Calculated properties

Ba2PdZn6Al [R-3m]; r2SCAN meta-GGA; interband ε_2 at 0.5 eV 93; interband ε_2 at 0.75 eV 46; interband ε_2 at 1 eV 33; interband ε_2 at 1.25 eV 31; interband ε_2 at 1.5 eV 33; interband ε_2 at 2 eV 16